First-principles data

r2SCAN predicts that LiScPtIn [F-43m] has an energy above hull (E$_{hull}$) of 0.0 meV/atom, an energy of cohesion of 4.30 eV per atom, a DOS at E$_F$ of 0.66 per eV per atom, a bare Sommerfeld coefficient of 6.20 mJ/(mol K²), a density of 8.67 g/cm³ and a formation energy per atom including spin-orbit coupling of -0.874 eV per atom.

r2SCAN gives Y$_2$MnFeGe$_2$C [Cm] an energy above hull (E$_{hull}$) of 15 meV/atom, an energy of cohesion of 5.11 eV per atom, a DOS at E$_F$ of 0.41 per eV per atom, a bare Sommerfeld coefficient of 6.72 mJ/(mol K²) and a density of 6.26 g/cm³.

r2SCAN+rVV10 predicts that TbPuPBr$_2$ [P3m1] (remark: 4f levels left out) has an energy above hull (E$_{hull}$) of 0.0 meV/atom, a DOS at E$_F$ of 0.33 per eV per atom, a bare Sommerfeld coefficient of 3.90 mJ/(mol K²), a density of 7.14 g/cm³ and a net magnetic moment excluding 4f moments of 5.61 μB per formula unit.

r2SCAN predicts that Zr$_4$Ru [I4/m] has an energy above hull (E$_{hull}$) of 22 meV/atom, an energy of cohesion of 6.08 eV per atom, a DOS at E$_F$ of 1.11 per eV per atom, a bare Sommerfeld coefficient of 13.10 mJ/(mol K²) and a density of 7.47 g/cm³.

r2SCAN predicts that Co$_5$Ni$_6$Rh [Cmmm] has an energy above hull (E$_{hull}$) of 12 meV/atom, an energy of cohesion of 4.76 eV per atom, a DOS at E$_F$ of 0.68 per eV per atom, a bare Sommerfeld coefficient of 19.3 mJ/(mol K²) and a density of 9.46 g/cm³.

r2SCAN gives YFeB$_4$ [Pbam] an energy above hull (E$_{hull}$) of 0.0 meV/atom, an energy of cohesion of 6.18 eV per atom, a DOS at E$_F$ of 0.20 per eV per atom, a bare Sommerfeld coefficient of 2.82 mJ/(mol K²) and a density of 5.43 g/cm³.

r2SCAN gives ordered CaCu$_2$As$_{0.5}$P$_{1.5}$ [P$\bar{4}$m2] an energy above hull (E$_{hull}$) of 37 meV/atom, an energy of cohesion of 3.89 eV per atom, a DOS at E$_F$ of 0.27 per eV per atom, a bare Sommerfeld coefficient of 3.25 mJ/(mol K²) and a density of 5.16 g/cm³.

r2SCAN gives Zr$_2$Nb$_4$Al$_3$C$_3$ [C2/c] an energy above hull (E$_{hull}$) of 0.0 meV/atom, an energy of cohesion of 6.58 eV per atom, a DOS at E$_F$ of 0.37 per eV per atom, a bare Sommerfeld coefficient of 10.3 mJ/(mol K²) and a density of 6.07 g/cm³.

r2SCAN predicts that Sc$_3$Co$_4$P$_4$ [Immm] has an energy above hull (E$_{hull}$) of 34 meV/atom, an energy of cohesion of 5.11 eV per atom, a DOS at E$_F$ of 0.37 per eV per atom, a bare Sommerfeld coefficient of 9.6 mJ/(mol K²) and a density of 5.71 g/cm³.

r2SCAN predicts that Eu5Si3H [I422] has an energy above hull (E$_{hull}$) of 1 meV/atom, an energy of cohesion of 3.65 eV per atom, a DOS at E$_F$ of 1.05 per eV per atom, a bare Sommerfeld coefficient of 22.41 mJ/(mol K²) and a density of 6.20 g/cm³.

r2SCAN gives Sc$_3$PdSn$_3$ [C2/m] an energy above hull (E$_{hull}$) of 48 meV/atom, an energy of cohesion of 4.44 eV per atom, a DOS at E$_F$ of 0.46 per eV per atom, a bare Sommerfeld coefficient of 7.56 mJ/(mol K²), a density of 6.37 g/cm³ and a formation energy per atom including spin-orbit coupling of -0.726 eV per atom.

r2SCAN gives La$_2$Pt$_3$AgAl$_4$ [P$\bar{4}$m2] an energy above hull (E$_{hull}$) of 22 meV/atom, an energy of cohesion of 5.22 eV per atom, a DOS at E$_F$ of 0.68 per eV per atom, a bare Sommerfeld coefficient of 16.1 mJ/(mol K²), a density of 9.00 g/cm³ and a formation energy per atom including spin-orbit coupling of -1.005 eV per atom.

r2SCAN predicts that Hf$_2$CoGe [Amm2] has an energy above hull (E$_{hull}$) of 46 meV/atom, an energy of cohesion of 5.90 eV per atom, a DOS at E$_F$ of 0.51 per eV per atom, a bare Sommerfeld coefficient of 4.76 mJ/(mol K²), a density of 11.74 g/cm³ and a formation energy per atom including spin-orbit coupling of -0.569 eV per atom.

r2SCAN gives K$_3$BiOs$_2$O$_9$ [P$\bar{3}$m1] an energy above hull (E$_{hull}$) of 57 meV/atom, an energy of cohesion of 4.53 eV per atom, a DOS at E$_F$ of 0.34 per eV per atom, a bare Sommerfeld coefficient of 12.0 mJ/(mol K²), a density of 6.94 g/cm³ and a formation energy per atom including spin-orbit coupling of -1.390 eV per atom.

r2SCAN gives CaNiIn$_4$ [Pmma] an energy above hull (E$_{hull}$) of 59 meV/atom, an energy of cohesion of 3.06 eV per atom, a DOS at E$_F$ of 0.37 per eV per atom, a bare Sommerfeld coefficient of 5.22 mJ/(mol K²) and a density of 6.87 g/cm³.

r2SCAN predicts that Y$_2$NiRuAl [Imm2] has an energy above hull (E$_{hull}$) of 0.0 meV/atom, an energy of cohesion of 5.09 eV per atom, a DOS at E$_F$ of 0.59 per eV per atom, a bare Sommerfeld coefficient of 7.00 mJ/(mol K²) and a density of 6.24 g/cm³.

r2SCAN predicts that Y$_3$Mg$_3$Rh$_2$Al [P$\bar{6}$2m] has an energy above hull (E$_{hull}$) of 93 meV/atom, an energy of cohesion of 4.03 eV per atom, a DOS at E$_F$ of 0.60 per eV per atom, a bare Sommerfeld coefficient of 12.69 mJ/(mol K²) and a density of 4.90 g/cm³.

r2SCAN gives Ca3Ni2In3 [C2/m] an energy above hull (E$_{hull}$) of 26 meV/atom, an energy of cohesion of 3.26 eV per atom, a DOS at E$_F$ of 0.45 per eV per atom, a bare Sommerfeld coefficient of 8.48 mJ/(mol K²) and a density of 5.09 g/cm³.

r2SCAN predicts that TaAu$_3$ [P$\bar{6}$m2] has an energy above hull (E$_{hull}$) of 63 meV/atom, an energy of cohesion of 4.57 eV per atom, a DOS at E$_F$ of 0.43 per eV per atom, a bare Sommerfeld coefficient of 4.04 mJ/(mol K²), a density of 18.16 g/cm³ and a formation energy per atom including spin-orbit coupling of -0.023 eV per atom.

r2SCAN predicts that Sc$_4$Ru$_3$Cu [P4/mmm] has an energy above hull (E$_{hull}$) of 0.0 meV/atom, an energy of cohesion of 5.42 eV per atom, a DOS at E$_F$ of 0.47 per eV per atom, a bare Sommerfeld coefficient of 8.88 mJ/(mol K²) and a density of 6.92 g/cm³.

r2SCAN gives CrPd$_{12}$Sn$_3$ [P4/mmm] an energy above hull (E$_{hull}$) of 15 meV/atom, an energy of cohesion of 4.30 eV per atom, a DOS at E$_F$ of 0.55 per eV per atom, a bare Sommerfeld coefficient of 20.6 mJ/(mol K²), a density of 11.13 g/cm³ and a formation energy per atom including spin-orbit coupling of -0.395 eV per atom.

r2SCAN predicts that GeP$_4$ [P2$_1$/c] has an energy above hull (E$_{hull}$) of 145 meV/atom, an energy of cohesion of 3.35 eV per atom, a DOS at E$_F$ of 0.19 per eV per atom, a bare Sommerfeld coefficient of 2.20 mJ/(mol K²) and a density of 3.30 g/cm³.

r2SCAN predicts that LaCu3 [Pnma] has an energy above hull (E$_{hull}$) of 23 meV/atom, an energy of cohesion of 4.05 eV per atom, a DOS at E$_F$ of 0.45 per eV per atom, a bare Sommerfeld coefficient of 4.28 mJ/(mol K²) and a density of 7.80 g/cm³.

r2SCAN gives EuPdSi$_3$ [I4mm] an energy above hull (E$_{hull}$) of 7 meV/atom, an energy of cohesion of 4.67 eV per atom, a DOS at E$_F$ of 0.45 per eV per atom, a bare Sommerfeld coefficient of 5.30 mJ/(mol K²) and a density of 6.35 g/cm³.

r2SCAN gives Ta$_6$MoFe$_5$ [Cmmm] an energy above hull (E$_{hull}$) of 61 meV/atom, an energy of cohesion of 6.44 eV per atom, a DOS at E$_F$ of 0.68 per eV per atom, a bare Sommerfeld coefficient of 19.1 mJ/(mol K²), a density of 13.72 g/cm³ and a formation energy per atom including spin-orbit coupling of -0.063 eV per atom.

r2SCAN gives Ni2Pt2GeSi [P4mm] an energy above hull (E$_{hull}$) of 5 meV/atom, an energy of cohesion of 5.38 eV per atom, a DOS at E$_F$ of 0.11 per eV per atom, a bare Sommerfeld coefficient of 1.62 mJ/(mol K²), a density of 12.84 g/cm³ and a formation energy per atom including spin-orbit coupling of -0.488 eV per atom.

r2SCAN predicts that NbRhAl$_2$ [P4/mmm] has an energy above hull (E$_{hull}$) of 35 meV/atom, an energy of cohesion of 5.53 eV per atom, a DOS at E$_F$ of 0.35 per eV per atom, a bare Sommerfeld coefficient of 3.28 mJ/(mol K²) and a density of 6.95 g/cm³.

r2SCAN predicts that Sr$_3$Ag$_2$Ge$_3$ [Cmcm] has an energy above hull (E$_{hull}$) of 28 meV/atom, an energy of cohesion of 3.38 eV per atom, a DOS at E$_F$ of 0.44 per eV per atom, a bare Sommerfeld coefficient of 8.40 mJ/(mol K²) and a density of 5.50 g/cm³.

r2SCAN gives Nb$_2$MnAl$_3$ [P6$_3$/mmc] an energy above hull (E$_{hull}$) of 0.0 meV/atom, an energy of cohesion of 4.88 eV per atom, a DOS at E$_F$ of 0.51 per eV per atom, a bare Sommerfeld coefficient of 7.20 mJ/(mol K²) and a density of 5.73 g/cm³.

r2SCAN predicts that CaPd$_3$S$_4$ [Pm$\bar{3}$n] has an energy above hull (E$_{hull}$) of 31 meV/atom, an energy of cohesion of 4.21 eV per atom, a DOS at E$_F$ of 0.04 per eV per atom, a bare Sommerfeld coefficient of 0.72 mJ/(mol K²) and a density of 5.48 g/cm³.

r2SCAN+rVV10 predicts that Na$_4$Pu$_3$HfTe$_8$ [R$\bar{3}$m] has an energy above hull (E$_{hull}$) of 6 meV/atom, an energy of cohesion of 3.92 eV per atom, a DOS at E$_F$ of 0.53 per eV per atom, a bare Sommerfeld coefficient of 20.0 mJ/(mol K²), a density of 6.68 g/cm³ and a formation energy per atom including spin-orbit coupling of -1.243 eV per atom.

r2SCAN predicts that HfZr2Cu3Al3 [Amm2] has an energy above hull (E$_{hull}$) of 0.0 meV/atom, an energy of cohesion of 4.93 eV per atom, a DOS at E$_F$ of 0.31 per eV per atom, a bare Sommerfeld coefficient of 6.66 mJ/(mol K²), a density of 7.14 g/cm³ and a formation energy per atom including spin-orbit coupling of -0.465 eV per atom.